DFT results

| formula | space group | method | result |
|---|---|---|---|
| Ir₃Cu intermetallic | P6̄m2 | PET-OMAD-S (machine-learned potential) | arithmetic mean of the Voigt and Reuss shear moduli 151.1 GPa; Hill-averaged Young's modulus 389.1 GPa; C11 584.2 GPa; C12 185.2 GPa; C13 184.8 GPa; C33 479.7 GPa |
| ordered Zn₀.₅Hg₀.₅Te | P4̄m2 | DFT-PBEsol | arithmetic mean of the Voigt and Reuss shear moduli 17.53 GPa; Hill-averaged Young's modulus 46.68 GPa; maximum zone-centre vibrational frequency of the computational cell 174.8 cm-1; mixing energy relative to ZnTe and HgTe in the F4̄3m structure 12.77 meV/atom; ν_VRH 0.332; isotropic aggregate VP 3.167 km s⁻¹ |